First-principles data

HfV6P4 (P-6m2) by PBEsol → unit cell volume (Z = 1) 144.9 Å³